First-principles data

Task: estimate the r2SCAN+rVV10 result for Cr3Te4 in C2/m.
Answer: E_above_hull 0.0 meV per atom, energy of cohesion 3.49 eV per atom, electronic DOS g(E_F) 0.31 per eV per atom, γ_band 5.18 mJ/(mol K²), crystallographic density D_x 6.44 g/cc and ΔE_f with SOC -0.450 eV per atom

Task: estimate the DFT-r2SCAN result for Ni3Pd2Pt3 in C2/m.
Answer: E_above_hull 49 meV per atom, energy of cohesion 4.95 eV per atom, electronic DOS g(E_F) 0.75 per eV per atom, γ_band 14.24 mJ/(mol K²), crystallographic density D_x 14.67 g/cc and ΔE_f with SOC -0.048 eV per atom

Task: estimate the PBEsol+DMFT result for WMn2Pt in P4/mmm (+1.6% uniaxial strain along [110]).
Answer: linear specific heat coefficient γ 29.580 mJ/(mol K²)

Q: What does DFT-r2SCAN give for Ba2WO3F4 in Cc?
A: The Cv (T = 50 K) is 57 J/(mol K), the Cv (T = 100 K) is 120 J/(mol K), the Cv (T = 200 K) is 183 J/(mol K), the Cv (T = 298 K) is 209 J/(mol K), the Cv (T = 600 K) is 236 J/(mol K) and the Cv (T = 1000 K) is 244 J/(mol K).

Task: estimate the PBEsol+DMFT result for TiRuNiZn in Pmmm (on the lattice of ScRuNiZn).
Answer: linear specific heat coefficient γ 2.812 mJ/(mol K²)

Task: estimate the DFT-r2SCAN result for ZrAuIn in F-43m.
Answer: Cv (T = 50 K) 27.0 J/(mol K), Cv (T = 100 K) 54.3 J/(mol K), Cv (T = 200 K) 68.7 J/(mol K), Cv (T = 298 K) 72.0 J/(mol K), Cv (T = 600 K) 74.1 J/(mol K) and Cv (T = 1000 K) 74.7 J/(mol K)

Q: What does r2SCAN+rVV10 give for BaSn2As2 in R-3m?
A: The E_above_hull is 0.0 meV per atom, the energy of cohesion is 3.72 eV per atom, the electronic DOS g(E_F) is 0.009 per eV per atom, the γ_band is 0.10 mJ/(mol K²), the crystallographic density D_x is 5.96 g/cc and the ΔE_f with SOC is -0.658 eV per atom.

Q: What does DFT-r2SCAN give for Ca3Fe2N4 in Imm2?
A: The Cv (T = 50 K) is 29.7 J/(mol K), the Cv (T = 100 K) is 84.6 J/(mol K), the Cv (T = 200 K) is 147.6 J/(mol K), the Cv (T = 298 K) is 177.3 J/(mol K), the Cv (T = 600 K) is 208.8 J/(mol K) and the Cv (T = 1000 K) is 218.7 J/(mol K).

Task: estimate the DFT-r2SCAN result for Ba2Zn3InGe4 in P-4m2.
Answer: E_above_hull 19 meV per atom, energy of cohesion 3.07 eV per atom, electronic DOS g(E_F) 0.21 per eV per atom, γ_band 5.0 mJ/(mol K²) and crystallographic density D_x 6.38 g/cc

Q: What does DFT-r2SCAN give for BeP2O6 (beryllium polyphosphate) in P2_1/c?
A: The S_vib at 50 K is 7.2 J/(mol K), the S_vib at 100 K is 27.9 J/(mol K), the S_vib at 200 K is 73.8 J/(mol K), the S_vib at 298 K is 117.9 J/(mol K), the S_vib at 600 K is 228.6 J/(mol K) and the S_vib at 1000 K is 329.4 J/(mol K).

Q: What does DFT-r2SCAN give for SrCeNi2Ge4 in Amm2?
A: The E_above_hull is 1 meV per atom, the energy of cohesion is 4.49 eV per atom, the electronic DOS g(E_F) is 0.47 per eV per atom, the γ_band is 8.80 mJ/(mol K²) and the crystallographic density D_x is 6.89 g/cc.

Task: estimate the DFT-r2SCAN result for SrAu3Al3 in P2_1/m.
Answer: E_above_hull 95 meV per atom, energy of cohesion 3.82 eV per atom, electronic DOS g(E_F) 0.36 per eV per atom, γ_band 5.95 mJ/(mol K²), crystallographic density D_x 8.61 g/cc and ΔE_f with SOC -0.584 eV per atom

Q: What does DFT-r2SCAN give for Co3Ni12Cu in P4/mmm?
A: The E_above_hull is 26 meV per atom, the energy of cohesion is 4.60 eV per atom, the electronic DOS g(E_F) is 0.90 per eV per atom, the γ_band is 33.8 mJ/(mol K²) and the crystallographic density D_x is 9.22 g/cc.

Q: What does r2SCAN+U give for Fe2(PO4)3 in R-3c?
A: The E_above_hull is 184 meV per atom, the electronic DOS g(E_F) is 0.17 per eV per atom, the γ_band is 6.8 mJ/(mol K²) and the crystallographic density D_x is 2.69 g/cc.

Q: What does r2SCAN+rVV10 give for CaLaY2As4 in P2/m?
A: The E_above_hull is 72 meV per atom, the energy of cohesion is 5.05 eV per atom, the electronic DOS g(E_F) is 0.47 per eV per atom, the γ_band is 8.88 mJ/(mol K²) and the crystallographic density D_x is 5.19 g/cc.

Task: estimate the DFT-r2SCAN result for Ni2In-type Zr2Al.
Answer: S_vib at 50 K 7.8 J/(mol K), S_vib at 100 K 29.7 J/(mol K), S_vib at 200 K 68.1 J/(mol K), S_vib at 298 K 94.8 J/(mol K), S_vib at 600 K 144.9 J/(mol K) and S_vib at 1000 K 182.7 J/(mol K)